DFT results

rhombohedral Al4C3 (space group R-3m), +1.6% uniaxial strain along [0001] by HSE → calculated smallest direct gap 2.943 eV
AgAcH₃ (space group Pm-3m, no. 221) by r²SCAN → formation energy -0.17 eV per atom
MgSn3O4 (space group Amm2), sheet, 1 layer by PBE+D3(BJ) → cleavage energy 0.48 J/m²
Pb₃PF₁₁ (space group P1, no. 1) by r2SCAN+rVV10 → energy above competing phases 0 meV/atom
AlFe₃O₆ (space group Pc, no. 7) by r²SCAN → density 4.74 g/cm³, cohesive energy 5.52 eV/atom
AgVO3 (space group C2) by GGA-PBE → net magnetic moment 0.00 μB per atom
GeSe, two-dimensional crystal, in-plane εxx = εyy = -0.8% by HSE06@PBE → calculated smallest direct gap 1.170 eV
BaNaSb (space group P4/nmm, no. 129) by r²SCAN → density 4.39 g/cm³, energy above competing phases 21 meV/atom, cohesive energy 2.94 eV/atom
HfKF₅ (space group Pnma, no. 62) by r²SCAN → volume 17.3 Å³ per atom
NaFeCl4 (space group P212121) by a study of an altermagnet's splitting in HSE06 (with r2SCAN+U+rVV10's k-mesh correction) (remark: from a coarse k-mesh) → mean altermagnetic splitting in HSE06 0.009 eV
rock-salt NaF (space group Fm-3m, no. 225), (111) biaxial strain, ε = +1% by GGA-PBE → static dielectric constant 5.7 [lab value: unstrained NaF (NaCl type, Fm-3m): static permittivity = 4.9]
RhOCl (space group Pmmn, no. 59) by optB86b-vdW → density 5.26 g/cm³, energy above competing phases 98 meV/atom, states at Fermi level 0.03 per eV per atom